First-principles data

Formula; Space group; Functional; Calculated excess of the least direct gap over the band gap by DD-RSH-CAM [eV]
BaYCuS3; Cmcm; DD-RSH-CAM with spin-orbit coupling; 0.29
GaAlSb2; P-4m2; DD-RSH-CAM with spin-orbit coupling; 0.17